Computed values

We ran r2SCAN on BiCd4 (P-3m1) and found that its lowest optical phonon at the zone centre (negative if imaginary) is 11.10 cm⁻¹.

When Ni3W (P63/mmc) is calculated with PBEsol, the lowest optical phonon at the zone centre (negative if imaginary) is 99.84 cm⁻¹, the resistivity from phonons at 300 K (in the basal plane) is 28.18 μΩ cm, the resistivity from phonons at 300 K (along c) is 73.27 μΩ cm, the electron-phonon coupling constant λ is 0.378 and the electrons' mean free path at 300 K is 4.541 nm.